- Y4C2SBrCl in P63mc, #186: r2SCAN magnetic moment per atom 0.00 Bohr magnetons per atom